DFT results

Bi2Sb2S2TeSe3 (Cm) | optB86b-vdW (remark: doubtful: it includes the strain energy of another functional's geometry) | mixing enthalpy with respect to Cm BiSbSTe2 and Cm BiSbSSe2: -5.834 meV per atom